Calculations on VMn4Co10Si5 [R-3m] with r2SCAN yield a V 3d electron count per atom (filled states) of 4.0, a centre of gravity of the occupied V 3d states with respect to the Fermi energy of -2.96 eV, a Mn 3d electron count per atom (filled states) of 5.8, a centre of gravity of the occupied Mn 3d states with respect to the Fermi energy of -2.58 eV, a Co 3d electron count per atom (filled states) of 8.0 and a centre of gravity of the occupied Co 3d states with respect to the Fermi energy of -2.39 eV.